DFT results

Calculations on tetragonal FK5La4O16Si4 (I-4, No. 82) with r²SCAN yield an isochoric heat capacity (50 K) of 111 J/(mol K), an isochoric heat capacity (100 K) of 291 J/(mol K), an isochoric heat capacity (200 K) of 474 J/(mol K), an isochoric heat capacity (298 K) of 567 J/(mol K), an isochoric heat capacity (600 K) of 684 J/(mol K) and an isochoric heat capacity (1000 K) of 723 J/(mol K).
Calculations on cubic BHfRu3 (Pm-3m, No. 221) with r²SCAN yield an energy above hull of 19 meV/atom, a cohesive energy of 6.81 eV/atom, a states at Fermi level of 0.40 per eV per atom, an unenhanced Sommerfeld coefficient of 4.75 mJ/(mol K²), a density of 11.95 g/cm³ and a formation energy with spin-orbit coupling of -0.517 eV/atom.
Calculations on cubic Mg23Th6 (Fm-3m, No. 225) with r²SCAN yield an energy above hull of 0.0 meV/atom, a cohesive energy of 2.59 eV/atom, a states at Fermi level of 0.73 per eV per atom, an unenhanced Sommerfeld coefficient of 49.6 mJ/(mol K²), a density of 4.44 g/cm³ and a formation energy with spin-orbit coupling of -0.013 eV/atom.
Calculations on ZrZnGa2 (P4/mmm) with r²SCAN yield an energy above hull of 0.0 meV/atom, a cohesive energy of 3.74 eV/atom, a states at Fermi level of 0.22 per eV per atom, an unenhanced Sommerfeld coefficient of 2.12 mJ/(mol K²) and a density of 7.44 g/cm³.
Calculations on monoclinic Au4La3Ni2 (C2/m, No. 12) with r²SCAN yield an energy above hull of 60 meV/atom, a cohesive energy of 4.53 eV/atom, a states at Fermi level of 0.72 per eV per atom, an unenhanced Sommerfeld coefficient of 15.30 mJ/(mol K²), a density of 10.66 g/cm³ and a formation energy with spin-orbit coupling of -0.681 eV/atom.
Calculations on triclinic Ag4NiTe4 (P-1, No. 2) with PET-MAD, harmonic, at constant volume, on a structure that the potential relaxed and DFT didn't yield a harmonic heat capacity at 298 K by a learned potential of 219.6 J/(mol K).
Calculations on Ba3In2Ge2 (C2/m) with r²SCAN yield an energy above hull of 80 meV/atom, a cohesive energy of 3.28 eV/atom, a states at Fermi level of 0.48 per eV per atom, an unenhanced Sommerfeld coefficient of 7.98 mJ/(mol K²) and a density of 5.47 g/cm³.
Calculations on tetragonal Mo4Ta5Zn (P4/mmm, No. 123) with r²SCAN yield an energy above hull of 33 meV/atom, a cohesive energy of 6.53 eV/atom, a states at Fermi level of 0.61 per eV per atom, an unenhanced Sommerfeld coefficient of 14.4 mJ/(mol K²), a density of 13.62 g/cm³ and a formation energy with spin-orbit coupling of -0.165 eV/atom.
Calculations on orthorhombic AlBa5O11Pd2 (Pnma, No. 62) with r²SCAN yield an energy above hull of 15 meV/atom, a cohesive energy of 5.05 eV/atom, a states at Fermi level of 0.37 per eV per atom, an unenhanced Sommerfeld coefficient of 16.5 mJ/(mol K²) and a density of 6.10 g/cm³.
With PBEsol+DMFT, we obtain for MnTaNb (P3m1) an electronic heat capacity coefficient γ of 5.676 mJ/(mol K²).
Calculations on monoclinic Ba2GeZn2 (C2/m, No. 12) with r²SCAN yield an energy above hull of 75 meV/atom, a cohesive energy of 2.58 eV/atom, a states at Fermi level of 0.50 per eV per atom, an unenhanced Sommerfeld coefficient of 5.85 mJ/(mol K²) and a density of 5.12 g/cm³.
Calculations on γ′-AlCo3 with r²SCAN yield an energy above hull of 107 meV/atom, a cohesive energy of 4.60 eV/atom, a states at Fermi level of 0.56 per eV per atom, an unenhanced Sommerfeld coefficient of 5.32 mJ/(mol K²) and a density of 7.34 g/cm³.